Simulation summary

LaAlN2 (I-42d, tetragonal) by r2SCAN -> total magnetic moment 0.00 μB/formula unit